DFT results

## Cd2SiTe4 (I-42m)
r2SCAN+rVV10 shifted to the HSE06 gap results
index of refraction at 589 nm for light polarized perpendicular to the c-axis: 3.08
index of refraction along c at a wavelength of 589 nm: 3.02

## Rb2Tl2HgBr6 (C2/m)
r2SCAN+rVV10 shifted to the HSE06 gap results
refractive index n at 33° from [100] (λ = 589 nm): 2.01
refractive index at 589 nm for light polarized along b: 2.10
principal refractive index at 589 nm (axis inclined 54° to c): 2.12